Computed values

Calculations on AlTa2Zr3C2 (P3m1, #156) with OFR2 yield a density of states within about 0.2 eV of the Fermi energy of 0.646 states/eV per atom. Calculations on CoLaGe (P4/nmm, #129) (in the LaCoSi lattice) with DFT-PBEsol yield a density of states within about 0.2 eV of the Fermi energy of 0.602 states/eV per atom, an electron spin polarization in an energy window around E_F of 38.39 % and a maximum local spin moment of 0.262 μB.